Computed values

When Pt₂Co₂GeSi (space group P4mm) is calculated with r²SCAN, the 3d-projected local density of states at the Fermi level per eV per cobalt atom is 1.08, the 5d-projected local density of states at the Fermi level per eV per platinum atom is 0.22, the 4s-projected local density of states at the Fermi level per eV per germanium atom is 0.030, the 4p-projected local density of states at the Fermi level per eV per germanium atom is 0.13 and the 3p-projected local density of states at the Fermi level per eV per silicon atom is 0.093.
We ran r²SCAN on Ag₅LaLi₄ (space group P4/mmm) and found that its mean atomic volume is 17.9 A^3/atom.
When AlMnSr₂Se₅ (space group Cmc2₁) is calculated with r²SCAN+rVV10, the minimum aluminum–selenium bond distance d_min is 2.32 angstrom, the minimum manganese–selenium bond distance d_min is 2.53 angstrom and the minimum strontium–selenium bond distance d_min is 3.05 angstrom.
When GaAg₂GeTe₄ (space group I4̄) is calculated with r²SCAN+rVV10, the stiffness matrix element C16 is 2.2 GPa.
When Sb₆TeSe₃ glass is calculated with r²SCAN+rVV10 (remark: a learned potential made the glass), the phonon heat capacity Cv(500 K) in the harmonic approximation is 0.225 J/(g K) and the phonon heat capacity Cv(600 K) in the harmonic approximation is 0.226 J/(g K).
When Sc2GeBr2 (space group R-3m) (at 600 K) is calculated with r²SCAN+rVV10, the phonon frequency at which cumulative κ_lat reaches 50% of the total is 59 cm^-1 and the phonon frequency at which cumulative κ_lat reaches 90% of the total is 123 cm^-1.
We ran r²SCAN+U on Fe₈Co₃ZnO₁₆ (space group P4̄m2) and found that its net magnetization is 1.20 T.
When Al₂CoTi₈ (space group Immm) is calculated with r²SCAN, the total magnetic moment per atom is 0.00 Bohr magnetons per atom.
When Mo₂S₃ (space group P2₁/m) is calculated with r²SCAN, the total magnetic moment per atom is 0.03 Bohr magnetons per atom.
When L-SbOF is calculated with r²SCAN+rVV10, the density-of-states mass of conduction electrons is 1.5 mₑ, the effective conduction band density of states (300 K) is 4.5e+19 cm⁻³, the splitting between the lowest and second-lowest conduction bands is 0.00 eV, the hole effective mass mp* is 1.1 mₑ, the mh* (DOS) is 1.6 mₑ and the valence-band effective DOS at 300 K is 5.1e+19 cm⁻³.
We ran r²SCAN with HSE06 band edges on antimony-site cobalt in weberite Ca₂Sb₂O₇ (Wyckoff 4d, x = 0.25, y = 0.25, z = 0.75) (remark: further charges may be stable) and found that its unpaired electron count at charge +1 is 3, its unpaired electron count at charge 0 is 2, its unpaired electron count at charge -1 is 1 and its unpaired electron count at charge -2 is 0.00.
When TiZr₂Ge (space group Cmcm) is calculated with WC, the calculated band-gap energy is 0.00 eV.